{"compound": "PtTaF6", "space_group": "Fm-3m", "method": "PBEsol", "cell volume (32 atoms) [Å³]": 632.9}
{"compound": "alpha-alane (AlH3)", "method": "LDA", "cell volume (hexagonal axes) [Å³]": 185.0, "number of formula units Z": 6}
{"compound": "In5CN4", "space_group": "I4/m", "method": "r2SCAN", "unit cell volume [Å³]": 258.1, "number of atoms in the cell": 20}
{"compound": "C18H22Al2O4Se2", "space_group": "P-1", "method": "PET-OMat-S+D3(BJ) (machine-learned potential)", "cell volume V [Å³]": 509.7, "number of atoms in the cell": 48}
{"compound": "HfTa2", "space_group": "I4/mmm", "method": "r2SCAN", "unit cell volume [Å³]": 116.8, "number of atoms in the cell": 6}
{"compound": "Ba2AlGa3Se8", "space_group": "Pm", "method": "PET-OMat-S (machine-learned potential)", "conventional cell volume [Å³]": 425.0, "number of atoms in the cell": 14, "volume per atom [Å³]": 30.35}
{"compound": "RbKMgO2", "space_group": "I4mm", "method": "PBEsol", "volume of the conventional unit cell (Z = 2) [Å³]": 219.6}
{"compound": "LiZnSb", "space_group": "P4/nmm", "method": "PBE", "volume of the unit cell (6 atoms) [Å³]": 125.8}
{"compound": "TbHfF7", "space_group": "Imma", "method": "PBE", "cell volume V (Z = 4) [Å³]": 774.0, "volume per atom [Å³]": 21.50}
{"compound": "InI", "space_group": "Cmcm", "method": "PBE", "unit cell volume (Z = 4) [Å³]": 312.2}
{"compound": "Li2MgZrSe4", "space_group": "P2/m", "method": "HSE06", "conventional cell volume (Z = 1) [Å³]": 163.4, "volume per atom [Å³]": 20.42}
{"compound": "Ta2WTe3S3", "space_group": "Cm", "method": "rev-vdW-DF2", "volume of the unit cell (Z = 2) [Å³]": 406.7, "volume per atom [Å³]": 22.60}